Calculated properties

compound & symmetry & method & result \\
\hline
tetragonal Al2 Ca1 Se6 Zr1 & I-42m & SevenNet-0 (machine-learned potential) & unit cell volume (Z = 2) 449.7 Å³ \\
orthorhombic Ru3 Si3 W1 Zr2 & Amm2 & DFT (r2SCAN) & unit cell volume 273.3 Å³; number of atoms in the cell 18; volume per atom 15.18 Å³ \\
rhombohedral Cu3 In1 O2 & R-3m & MACE-MPA-0 (machine-learned potential) & unit cell volume (hexagonal axes) 287.7 Å³; number of atoms in the cell 18 \\
monoclinic Ag2 Cu1 S3 Se1 V1 & Cm & DFT (r2SCAN) & unit cell volume 395.3 Å³; number of atoms in the cell 16; volume per atom 24.71 Å³ \\
RbZnI3 & C2/m & hybrid DFT (HSE06) & unit cell volume (Z = 4) 899.7 Å³; volume per atom 44.98 Å³ \\
Sc2NiGe2 & C2/m & DFT (r2SCAN) & unit cell volume (20 atoms) 339.2 Å³; volume per atom 16.96 Å³ \\
rhombohedral Cu8 In3 Sn1 & R3m & DFT (r2SCAN) & unit cell volume (hexagonal axes) 531.0 Å³; number of atoms in the cell 36 \\
triclinic Al1 Br8 In1 Y2 & P-1 & rVV10 & unit cell volume (12 atoms) 411.4 Å³ \\